DFT results

Ba2InAlTe5 (Cmc21) | r2SCAN+rVV10 (remark: without LO-TO splitting) | top zone-centre optical mode 348 cm-1